Simulation summary

Crystal & Symmetry & Case & Theory & Remark & Result & lab value \\
\hline
CaLaBiO & No. 129 & - & r²SCAN+rVV10 & - & hull distance 92 meV atom⁻¹; cohesive energy 5.16 eV per atom; density of states at the Fermi energy 0.18 per eV per atom; bare linear specific-heat coefficient γ$_b$ 1.68 mJ/(mol K²); calculated density 6.60 g/cm^3; formation enthalpy with spin-orbit coupling -2.195 eV per atom & - \\
FeRh$_2$Al$_8$ & No. 71 & - & PBEsol+DMFT & not the ground state & Sommerfeld coefficient γ 17.18 mJ/(mol K²) & - \\
YSc2AlC & P4/mmm & - & r2SCAN meta-GGA & - & hull distance 25 meV atom⁻¹; cohesive energy 5.29 eV per atom; density of states at the Fermi energy 0.13 per eV per atom; bare linear specific-heat coefficient γ$_b$ 1.55 mJ/(mol K²); calculated density 3.62 g/cm^3 & - \\
HfRuIn5 & P4/mmm & - & PBEsol+DMFT & - & Sommerfeld coefficient γ 7.658 mJ/(mol K²) & - \\
Ca$_2$MgP$_2$ & No. 36 & - & r2SCAN meta-GGA & - & heat capacity at constant volume (50 K) 21.0 J/(mol K); heat capacity at constant volume (100 K) 63.0 J/(mol K); heat capacity at constant volume (200 K) 101.5 J/(mol K); heat capacity at constant volume (298 K) 113.0 J/(mol K); heat capacity at constant volume (600 K) 121.5 J/(mol K); heat capacity at constant volume (1000 K) 123.5 J/(mol K) & - \\
Zr2NiGa & P4/mmm & - & PBEsol+DMFT & - & Sommerfeld coefficient γ 10.544 mJ/(mol K²) & - \\
Nb$_3$Ru$_4$Sn & No. 51 & - & r2SCAN meta-GGA & - & hull distance 81 meV atom⁻¹; cohesive energy 6.22 eV per atom; density of states at the Fermi energy 0.84 per eV per atom; bare linear specific-heat coefficient γ$_b$ 15.84 mJ/(mol K²); calculated density 10.45 g/cm^3; formation enthalpy with spin-orbit coupling -0.256 eV per atom & - \\
Si$_{0.92}$B$_{0.08}$O$_x$N$_y$ glass (N/(N+O) = 0.92) & - & - & r²SCAN+rVV10 & a learned potential made the glass & S$_{vib}$(300 K) 1.173 k_B per atom; phonon zero-point energy 114 meV atom⁻¹ & - \\
VTaP$_2$ & No. 44 & using the VMoP$_2$ cell parameters & PBEsol+DMFT & - & Sommerfeld coefficient γ 1.392 mJ/(mol K²) & - \\
TiCo4Al3 & I4/mmm & - & PBEsol+DMFT & - & Sommerfeld coefficient γ 26.328 mJ/(mol K²) & - \\
Ca$_2$Ag$_3$Zn$_5$ & No. 115 & - & r2SCAN meta-GGA & - & hull distance 60 meV atom⁻¹; cohesive energy 2.21 eV per atom; density of states at the Fermi energy 0.40 per eV per atom; bare linear specific-heat coefficient γ$_b$ 9.4 mJ/(mol K²); calculated density 6.17 g/cm^3 & - \\
τ-Hf$_2$Co$_{21}$B$_6$ & - & - & r2SCAN meta-GGA & - & hull distance 44 meV atom⁻¹; cohesive energy 5.36 eV per atom; density of states at the Fermi energy 0.95 per eV per atom; bare linear specific-heat coefficient γ$_b$ 64.7 mJ/(mol K²); calculated density 9.45 g/cm^3; formation enthalpy with spin-orbit coupling -0.219 eV per atom & - \\
Cu$_3$Ag & No. 12 & - & r2SCAN meta-GGA & - & hull distance 103 meV atom⁻¹; cohesive energy 3.54 eV per atom; density of states at the Fermi energy 0.29 per eV per atom; bare linear specific-heat coefficient γ$_b$ 2.76 mJ/(mol K²); calculated density 9.53 g/cm^3 & - \\
SrIn2Se2 & R-3m & - & r²SCAN+rVV10, harmonic, at constant volume & - & isochoric heat capacity at 298 K from r2SCAN harmonic lattice dynamics 122.5 J/(mol K) & - \\
ScMgAuIn & No. 216 & - & r2SCAN meta-GGA & - & hull distance 46 meV atom⁻¹; cohesive energy 3.46 eV per atom; density of states at the Fermi energy 0.31 per eV per atom; bare linear specific-heat coefficient γ$_b$ 2.96 mJ/(mol K²); calculated density 7.94 g/cm^3; formation enthalpy with spin-orbit coupling -0.581 eV per atom & - \\
Cr$_2$AlC & No. 160 & - & r2SCAN meta-GGA & - & S$_{vib}$ at 50 K 1.2 J/(mol K); S$_{vib}$ at 100 K 11.2 J/(mol K); S$_{vib}$ at 200 K 41.6 J/(mol K); S$_{vib}$ at 298 K 69.2 J/(mol K); S$_{vib}$ at 600 K 129.6 J/(mol K); S$_{vib}$ at 1000 K 178.4 J/(mol K) & - \\
Zr$_4$NiIn & No. 124 & under 6 GPa pressure & PBEsol+DMFT & - & Sommerfeld coefficient γ 16.362 mJ/(mol K²) & - \\
Ca$_5$V$_3$O$_{12}$(O$_2$) & No. 176 & - & r2SCAN meta-GGA & - & hull distance 0.0 meV atom⁻¹; cohesive energy 5.82 eV per atom; density of states at the Fermi energy 0.05 per eV per atom; bare linear specific-heat coefficient γ$_b$ 2.6 mJ/(mol K²); calculated density 3.29 g/cm^3 & - \\
Y$_2$RuGa & No. 123 & - & r2SCAN meta-GGA & - & hull distance 41 meV atom⁻¹; cohesive energy 4.87 eV per atom; density of states at the Fermi energy 0.47 per eV per atom; bare linear specific-heat coefficient γ$_b$ 4.40 mJ/(mol K²); calculated density 6.80 g/cm^3 & - \\
UNiAs2 & P4/nmm & - & r2SCAN meta-GGA & - & hull distance 20 meV atom⁻¹; cohesive energy 4.73 eV per atom; density of states at the Fermi energy 0.58 per eV per atom; bare linear specific-heat coefficient γ$_b$ 5.44 mJ/(mol K²); calculated density 10.14 g/cm^3; formation enthalpy with spin-orbit coupling -0.775 eV per atom & - \\
ZnMnCr$_4$Te$_8$ & No. 216 & - & r²SCAN+rVV10 & - & heat capacity at constant volume (50 K) 126 J/(mol K); heat capacity at constant volume (100 K) 242 J/(mol K); heat capacity at constant volume (200 K) 315 J/(mol K); heat capacity at constant volume (298 K) 333 J/(mol K); heat capacity at constant volume (600 K) 344 J/(mol K); heat capacity at constant volume (1000 K) 347 J/(mol K) & - \\
Rb$_4$FeSe$_4$ & No. 137 & - & r²SCAN+rVV10 & - & hull distance 70 meV atom⁻¹; cohesive energy 3.17 eV per atom; density of states at the Fermi energy 0.26 per eV per atom; bare linear specific-heat coefficient γ$_b$ 5.49 mJ/(mol K²); calculated density 3.76 g/cm^3 & - \\
Al3B3P4As2 & P3m1 & - & PET-OMAD-S (machine-learned potential) & - & lowest optical-branch frequency at the BZ center (negative for an imaginary mode) 55.42 1/cm; α$_V$/3 (300 K) 1.962 ppm/°C; Grüneisen constant γ at room temperature 0.297; heat capacity at constant pressure (300 K) 230.4 J/(mol K); entropy (298.15 K) 246.6 J/(mol K) & - \\
Zr4InC2S & P-6m2 & - & r2SCAN meta-GGA & - & hull distance 0.0 meV atom⁻¹; cohesive energy 6.61 eV per atom; density of states at the Fermi energy 0.21 per eV per atom; bare linear specific-heat coefficient γ$_b$ 3.92 mJ/(mol K²); calculated density 6.55 g/cm^3 & - \\
Ti$_{0.42}$Ta$_{0.4}$Si$_{0.11}$Ba$_{0.07}$O$_{2.13}$ glass & - & - & r²SCAN+rVV10 & a learned potential made the glass & S$_{vib}$(300 K) 2.26 k_B per atom; phonon zero-point energy 75.4 meV atom⁻¹ & - \\
CoPtCu$_3$Al$_3$ & No. 99 & - & PBEsol+DMFT & - & Sommerfeld coefficient γ 13.480 mJ/(mol K²) & - \\
Sr$_3$Tl$_5$ & No. 63 & - & r2SCAN meta-GGA & - & hull distance 22 meV atom⁻¹; cohesive energy 2.42 eV per atom; density of states at the Fermi energy 0.50 per eV per atom; bare linear specific-heat coefficient γ$_b$ 9.36 mJ/(mol K²); calculated density 8.25 g/cm^3; formation enthalpy with spin-orbit coupling -0.505 eV per atom & - \\
Pd$_9$In$_2$Bi & No. 123 & - & r2SCAN meta-GGA & - & hull distance 13 meV atom⁻¹; cohesive energy 4.08 eV per atom; density of states at the Fermi energy 0.56 per eV per atom; bare linear specific-heat coefficient γ$_b$ 15.7 mJ/(mol K²); calculated density 11.8 g/cm^3; formation enthalpy with spin-orbit coupling -0.393 eV per atom & - \\
Sc3ZrSi8 & Pmm2 & - & r2SCAN meta-GGA & - & hull distance 49 meV atom⁻¹; cohesive energy 5.14 eV per atom; density of states at the Fermi energy 0.30 per eV per atom; bare linear specific-heat coefficient γ$_b$ 8.4 mJ/(mol K²); calculated density 3.71 g/cm^3 & - \\
Sr$_2$Cu$_3$S$_5$ & No. 71 & - & PBEsol+DMFT & - & Sommerfeld coefficient γ 9.90 mJ/(mol K²) & - \\
ZrRu2RhB & P4/mmm & - & r2SCAN meta-GGA & - & hull distance 18 meV atom⁻¹; cohesive energy 6.59 eV per atom; density of states at the Fermi energy 0.34 per eV per atom; bare linear specific-heat coefficient γ$_b$ 4.00 mJ/(mol K²); calculated density 9.80 g/cm^3 & - \\
CoSi & Pnma & +2.4% biaxial strain in the (001) plane & PBEsol+DMFT & - & Sommerfeld coefficient γ 6.130 mJ/(mol K²) & unstrained CoSi (B20, P213): Sommerfeld coefficient = 1.1 mJ/(mol K²) \\